First-principles data

Within HSE06 hybrid DFT, ScTeH [#187] is found to have a ΔH_f of -1.08 eV/atom. half-Heusler TiPdGe was studied in AM05, where its ΔH_f equals -0.64 eV/atom. BeCd2Te3 [Cmc21] was studied in r2SCAN meta-GGA, where its ΔH_f equals -0.51 eV/atom. Within PET-OMat-S (machine-learned potential), HfZr4C5 [I4/mmm] is found to have a ΔH_f of -0.93 eV/atom. La6FePb2 [#225] was studied in r2SCAN meta-GGA, where its ΔH_f equals -0.42 eV/atom. Within HSE06 hybrid DFT, ZrNbO3N [#14] is found to have a ΔH_f of -2.68 eV/atom. Within r2SCAN meta-GGA, CrCo2ZnN [#123] is found to have a ΔH_f of -0.11 eV/atom. Within r2SCAN+rVV10, CaMgSn2Te4 [#99] is found to have a ΔH_f of -0.83 eV/atom. CaAlSnH [#156] was studied in PET-OMat-S+D3(BJ) (machine-learned potential), where its ΔH_f equals -0.41 eV/atom. Sc5PdSn4 [P4/mmm] was studied in DFT (PBEsol), where its ΔH_f equals -0.68 eV/atom. Ti4SnO10 [#2] was studied in r2SCAN meta-GGA, where its ΔH_f equals -3.00 eV/atom. CaAu3Sn2 [#12] was studied in r2SCAN meta-GGA, where its ΔH_f equals -0.45 eV/atom. Mg2HgTe3 [#9] was studied in PBEsol+D3, where its ΔH_f equals -0.55 eV/atom. Sr6S5Se [C2/m] was studied in SCAN+rVV10, where its ΔH_f equals -2.49 eV/atom. Ca3Pd4P4 [#71] was studied in r2SCAN meta-GGA, where its ΔH_f equals -0.98 eV/atom. Within r2SCAN meta-GGA, Y4SnAsS2 [Imma] is found to have a ΔH_f of -1.77 eV/atom. orthorhombic europium manganite was studied in optB88-vdW, where its ΔH_f equals -2.71 eV/atom. Pb4Hg2S3Se3 [C2/m] was studied in rVV10 (remark: doubtful: it includes the strain energy of another functional's geometry), where its ΔH_f equals -0.42 eV/atom. NbW4Co5 [#123] was studied in BLYP, where its ΔH_f equals 0.19 eV/atom. Within r2SCAN meta-GGA, ZrSiNbN3 [#156] is found to have a ΔH_f of -0.98 eV/atom. Cs2Ag2TiS4 [P42/mcm] was studied in HSE06 hybrid DFT, where its ΔH_f equals -1.14 eV/atom. K4ZnSi2O7 [#2] was studied in r2SCAN meta-GGA, where its ΔH_f equals -2.35 eV/atom. Within r2SCAN meta-GGA, Mg2Pd2Au [#36] is found to have a ΔH_f of -0.59 eV/atom. Within PET-OMAD-S (machine-learned potential), In6GaP2As5 [#160] is found to have a ΔH_f of -0.19 eV/atom.